CaMg3Zn intermetallic (space group P21/m) was studied in r²SCAN, where its interband contribution to ε2 at 3 eV equals 5.2 and its interband contribution to ε2 at 5 eV equals 2.1.